[r²SCAN] HfZr3Zn4 (space group P4/mmm): N(E_F) = 0.17 per eV per atom
[r²SCAN] ordered BaFe₂As₀.₅P₁.₅ (space group Amm2, #38): N(E_F) = 0.11 per eV per atom
[r²SCAN] Y₄CoSn (space group C2/c, #15): N(E_F) = 0.62 per eV per atom
[r²SCAN] YSc₃ (space group Cmcm, #63): N(E_F) = 0.88 per eV per atom
[r²SCAN] Hf₃V₈Mo (space group R3m, #160): N(E_F) = 1.45 per eV per atom
[r²SCAN] Hf₃Zr₃FeGa₂ (space group P6̄2m, #189): N(E_F) = 1.10 per eV per atom
[r²SCAN] Ag₃Sn (space group P6̄m2, #187): N(E_F) = 0.32 per eV per atom
[r²SCAN] Ba2Mg3Cu2 (space group C2/m): N(E_F) = 0.60 per eV per atom
[r²SCAN] Zr₂TaAg (space group Pmmm, #47): N(E_F) = 0.80 per eV per atom
[r²SCAN] YGa5 (space group Cmmm): N(E_F) = 0.38 per eV per atom
[r²SCAN] Hf₁₀FeSb₅ (space group I422, #97): N(E_F) = 0.63 per eV per atom
[r²SCAN] PdAuSb (space group I4mm, #107): N(E_F) = 0.35 per eV per atom
[r²SCAN] LaPdPt₂Si₂ (space group P3̄m1, #164): N(E_F) = 0.38 per eV per atom
[r²SCAN] V8Ga (space group I4/mmm): N(E_F) = 0.98 per eV per atom
[r2SCAN+rVV10] SrSb₅ (space group C2/m, #12): N(E_F) = 0.37 per eV per atom
[r²SCAN] Zr₆TiRh₅ (space group Immm, #71): N(E_F) = 0.81 per eV per atom
[r²SCAN] ZrAgZn10 (space group Pmmm): N(E_F) = 0.23 per eV per atom
[r²SCAN] Zr₂AuGa₃ (space group Fmmm, #69): N(E_F) = 0.35 per eV per atom
[r²SCAN] SrMgSn (space group P6̄2m, #189): N(E_F) = 0.016 per eV per atom
[r²SCAN] AgAsSeS (space group Pm, #6): N(E_F) = 0.008 per eV per atom
[r2SCAN+rVV10] Ba₂Pt₄AgBi₃ (space group P4̄m2, #115): N(E_F) = 0.45 per eV per atom
[r²SCAN] Ti₃Fe₂Ga (space group P4/mmm, #123): N(E_F) = 0.42 per eV per atom
[r²SCAN] ordered CaPt₂Ge₁.₅Si₀.₅ (space group P4̄m2, #115): N(E_F) = 0.41 per eV per atom
[r²SCAN] Ti₉In₃O₂ (space group C2, #5): N(E_F) = 0.51 per eV per atom